Computed values

ZrF4 (space group I41/amd)
functional: r2SCAN meta-GGA
ΔE_hull: 49 meV atom⁻¹
cohesive energy: 5.84 eV per atom
density ρ: 4.59 g/cc
measured: ZrF4 (C2/c): cohesive energy = 5.85 eV per atom (heats of formation), density = 4.5 g/cm³

Hf2Nb4Ge6Sb5Te (space group P4mm)
functional: r2SCAN meta-GGA
net magnetization: 0.00 μB per atom

PdPt3As (space group Cmcm)
functional: r2SCAN meta-GGA
closest Pt–As contact distance: 2.47 angstrom
closest Pd–As contact distance: 2.55 angstrom

Mg2Sb (space group C2/m)
functional: r2SCAN meta-GGA
interband ε2 averaged over 800–2500 nm: 13

F-terminated diamond(001)/Ni3Si interface
functional: r2SCAN meta-GGA
interfacial energy σ: -2.18 J/m²

glassy Si0.293C0.397N0.31:H (42 at.% H, 2.080 g/cc)
functional: r2SCAN+rVV10
remark: a learned potential made the glass
Cahill-Pohl lower limit to the thermal conductivity at 300 K: 1.7 W/m-K
glass-limit thermal conductivity from Cahill's formula for T ≫ ΘD: 2.4 W/m-K
longitudinal sound velocity vl: 8.15 km s⁻¹
vT: 4.64 km s⁻¹

Cu3Sn (space group Pm-3m)
functional: r2SCAN meta-GGA
copper 3d occupation number per atom: 9.8
copper 3d band centre (filled states only, Fermi level at zero): -3.41 eV
tin 5s occupation number per atom: 1.5
tin 5s band centre (filled states only, Fermi level at zero): -8.18 eV
tin 5p occupation number per atom: 3.3
tin 5p band centre (filled states only, Fermi level at zero): -4.15 eV

La3Mg2Ag3In (space group Amm2)
functional: r2SCAN meta-GGA
bandwidth of hyperbolic dispersion: 0.00 eV
interband ε2 averaged over 800–2500 nm: 38

Ba2CaPd3O6 (space group Fmmm), O_i, defect formation energy minimized over growth conditions
functional: r2SCAN with HSE06 band edges
formation energy with the Fermi level at midgap: 1.28 eV

Hf3C2N (space group P-3m1)
functional: DFT (PBEsol)
density ρ: 13.24 g/cc
average distance from each atom to its closest neighbor: 2.270 angstrom
length of lattice vector a: 3.238 angstrom
unit cell dimension c: 7.925 angstrom
average distance from the Hf site to its 6 nearest neighbors: 2.289 angstrom

Al2S2IBr (space group Cm), sheared by +1.2% between the [010] and [100] axes
functional: PET-OMat-S+D3(BJ) (machine-learned potential)
softest optical mode frequency at q = 0 (negative if unstable): 37.08 cm⁻¹

Rb2Li2CaZnSe4 (space group C222), sheared by +2.25% between the [010] and [001] axes
functional: r2SCAN meta-GGA
softest optical mode frequency at q = 0 (negative if unstable): 44.92 cm⁻¹
mean clamped-ion dielectric constant: 4.022
static refractive index n(0) averaged over directions: 2.005

ScHfN2 (space group P63/mmc)
functional: PET-OMat-S (machine-learned potential)
softest optical mode frequency at q = 0 (negative if unstable): 77.81 cm⁻¹

BaSnAs (space group P21/m)
functional: PET-MAD-S 1.6 (machine-learned potential)
GH: 17.79 GPa
Hill Young's modulus EH: 45.67 GPa
ν (Hill average): 0.283
longitudinal sound velocity vl (polycrystalline): 3.253 km s⁻¹
S-wave velocity of the polycrystalline material: 1.788 km s⁻¹
Debye temperature ΘD from the average sound velocity: 185.2 K

TaWMo2Se8 (space group P-6m2), Cr_Mo, site fraction 1/6
functional: MACE-MPA-0 (machine-learned potential)
remark: doubtful: it includes the strain energy of another functional's geometry
energy of substitution: 0.99 eV

MgAl2Se4 (space group R-3m)
functional: vdW-DF3-opt2
softest optical mode frequency at q = 0 (negative if unstable): 39.76 cm⁻¹